With r2SCAN, we obtain for Th5NiBi3 (P63/mcm) a volume of the conventional unit cell (18 atoms) of 524.7 Å³. Calculations on titanium tungsten nitride (TiW2N) (P4/nmm) with r2SCAN yield a unit-cell volume of 103.6 Å³ and a number of formula units Z of 2. Calculations on copper indium gallium selenide (Cu2InGaSe4) (I-42m) with r2SCANh yield a cell volume (16 atoms) of 368.8 Å³. With HSE06, we obtain for cesium tin triiodide (P6_3) a conventional cell volume of 585.2 Å³ and a number of formula units Z of 2. Calculations on nickel rhodium fluoride (NiRhF7) (P-1) with r2SCAN+U yield a conventional cell volume (18 atoms) of 260.6 Å³. With PBEsol, we obtain for zinc copper oxide (Zn7CuO8) (P4/mmm) a unit cell volume of 154.1 Å³ and a number of atoms in the cell of 16. Calculations on the Sr-Ir-In compound Sr3Ir2In2 (Pbcm) with r2SCAN yield a volume of the conventional unit cell (28 atoms) of 764.4 Å³. With MACE-MPA-0 (machine-learned potential), we obtain for iridium cobalt nickel silicide (IrCo2Ni2Si10) (R3m) a unit-cell volume (hexagonal axes, 45 atoms) of 613.6 Å³. With r2SCAN, we obtain for NaSbSSe (R3m) a unit cell volume (hexagonal axes, Z = 3) of 295.8 Å³. Calculations on CaSiTe3 (R3m) with optB88-vdW yield a conventional cell volume (hexagonal axes) of 457.3 Å³ and a number of atoms in the cell of 15. Calculations on the Sc-Ni compound ScNi (Pm-3m) with PBEsol yield a cell volume V of 30.42 Å³, a number of atoms in the cell of 2 and a volume per atom of 15.21 Å³. With MACE-MPA-0 (machine-learned potential), we obtain for Eu4MgSe2Te3 (R3m) a cell volume (hexagonal axes) of 923.8 Å³, a number of formula units Z of 3 and a volume per atom of 30.79 Å³.